DFT results

| compound | space group | theory | remark | mixing enthalpy (reference states: Cu and Al, both in space group Fm3̄m) [meV/atom] |
|---|---|---|---|---|
| cubic Al₃Cu | Pm3̄m | PBEsol | doubtful | -37.64 |